First-principles data

| crystal | space group | system | functional | remark | energetically favoured charge state throughout the gap [e] |
|---|---|---|---|---|---|
| diamond cubic Si | Fd-3m | Ge on Si's site next to P on Si's site | HSE06 | shallow levels aren't counted | 1 |
| Ge | - | defect pair of B at a substitutional site and In at a substitutional site (B(Ge)–In(Ge)) | HSE06 | shallow levels aren't counted | -2 |